With DFT (PBE), we obtain for TaMo3C4 (Pm-3m) a unit cell volume of 85.06 Å³, a number of atoms in the cell of 8 and a volume per atom of 10.63 Å³.
Calculations on LuTiRu2 (Fm-3m) with DFT (LDA) yield a unit cell volume of 246.2 Å³ and a number of formula units Z of 4.
With DFT (PBEsol), we obtain for Y3InS6 (R3) a unit cell volume (hexagonal axes, Z = 3) of 719.3 Å³.
Calculations on VFeC (P3m1) with DFT (PBEsol) yield a unit cell volume (3 atoms) of 29.42 Å³ and a volume per atom of 9.808 Å³.
With DFT (r2SCAN), we obtain for TiRu3O8 (Immm) a unit cell volume of 253.4 Å³ and a number of atoms in the cell of 24.
With DFT (r2SCAN), we obtain for Cd4OF6 (P-43m) a unit cell volume (11 atoms) of 162.5 Å³ and a volume per atom of 14.77 Å³.
With BEEF-vdW, we obtain for Mn5Si3O12 garnet a unit cell volume (Z = 8) of 1717 Å³.
With hybrid DFT (HSE06), we obtain for SrLa2MoO7 (P21/c) a unit cell volume of 625.7 Å³ and a number of atoms in the cell of 44.
With WC, we obtain for NaCaLaH6 (P3) a unit cell volume of 110.5 Å³, a number of formula units Z of 1 and a volume per atom of 12.28 Å³.
With MACE-MPA-0 (machine-learned potential), we obtain for CsErSe4 (P4/nbm) (remark: not the ground state) a unit cell volume of 355.8 Å³ and a number of formula units Z of 2.
With GFN1-xTB (tight binding), we obtain for NbMoS4 (P-6m2) a unit cell volume of 102.3 Å³ and a number of formula units Z of 1.
With r2SCAN+rVV10, we obtain for YCdAsSe (P3m1) a unit cell volume of 105.5 Å³ and a number of formula units Z of 1.